Calculated properties

PbSn5S6 in C2/m, No. 12 by HSE → cell volume V (Z = 2) 592.4 Å³
Ti5W in P-62m, No. 189 by r²SCAN → volume of the unit cell (6 atoms) 101.8 Å³, volume per atom 16.97 Å³
Mg2Ag in I4/mcm, No. 140 by r²SCAN → conventional cell volume 245.4 Å³, number of formula units Z 4, volume per atom 20.45 Å³
TlGaAl2Sb4 in P-4m2 by GGA-PBE → unit cell volume (8 atoms) 257.1 Å³, volume per atom 32.13 Å³
Mg2Pd2Sn in Immm, No. 71 by HISS → conventional cell volume 187.0 Å³, number of formula units Z 2
BaCaTi2O6 in P4/mmm, No. 123 by rigid-ion Morse (force field) → cell volume 121.1 Å³, number of formula units Z 1
Ni4Ge3P9 in R3, No. 146 by r²SCAN → unit cell volume (hexagonal axes, 48 atoms) 740.2 Å³, volume per atom 15.42 Å³
Sc4RhPd2Au in R-3m, No. 166 by r²SCAN → unit cell volume (hexagonal axes, Z = 3) 430.8 Å³
ordered Zn0.75Cd0.25Ge0.5Si0.5O3 in P1, No. 1 by r²SCAN → unit cell volume (20 atoms) 181.3 Å³, volume per atom 9.064 Å³
Cs4RbAgO2Se in P4/mmm by GGA-PBEsol → unit cell volume 316.6 Å³, number of atoms in the cell 9
Cu8Ru in I4/mmm, No. 139 by r²SCAN → unit cell volume (18 atoms) 211.7 Å³
Tl2SnTe in I-42d, No. 122 by B1WC → unit cell volume (Z = 4) 599.2 Å³, volume per atom 37.45 Å³